vdW-DF-cx gives a sheet of PbCdI4 (C2/m) (2 layers) a CBM effective mass of 0.39 mₑ. r2SCAN with HSE06 band edges gives an oxygen interstitial (O_i) in orthorhombic Sn2MgO5 (Cmcm, no. 63) a zero-phonon line (ZPL) for electron capture at q = +1 of 2.52 eV, a Franck–Condon shift for electron capture at charge +1 of 1.81 eV, a mean phonon energy of the q → q − 1 electron-capture transition with q = +1 of 71 meV, a lower bound to the Huang-Rhys S factor for electron capture at a centre in charge state +1 of 25.6 and a classical activation energy for non-radiative electron capture by a centre of charge +1 of 0.07 eV.